compound & space group & method & fractional change in magnetic moment per fractional change in volume & modulus of hydrostatic compression [GPa] \\
\hline
MnAgAu & I4mm & r2SCAN & 0.28 & 112 \\